DFT results

crystal  space group  case  functional  remark  result
KTbS2  R-3m  -  DFT (r2SCAN)  -  theoretical density 4.17 g/cm³; E_hull (compound itself excluded from the hull) -207 meV/atom
orthorhombic Ca3O7Ti2  Cmc2_1, no. 36  point defect Ni_Ti, at the chemical potential limit most favorable to the defect  r2SCAN with HSE06 band edges  -  formation energy at the VBM for charge state +1 0.46 eV; formation energy at the VBM for charge state -1 2.50 eV; formation energy at the VBM for charge state -2 4.70 eV
BeGeN2  Pna21  -  DFT (r2SCAN)  signs depend on the cell's orientation  electronic EO coefficient r33^el -0.49 pm/V; electronic EO coefficient r13^el 0.34 pm/V; electronic EO coefficient r23^el 0.33 pm/V; electronic EO coefficient r42^el 0.31 pm/V; electronic EO coefficient r51^el 0.33 pm/V
Cs4PoO4  P-1  -  r2SCAN+rVV10  -  mean net atomic charge of Cs from Bader analysis 0.80 e; mean net atomic charge of Po from Bader analysis 2.02 e; mean net atomic charge of O from Bader analysis -1.31 e